At the r2SCAN level, Ga4SiO8 (space group C2/m) shows a band gap energy Eg at T = 300 K (r2SCAN) of 2.61 eV.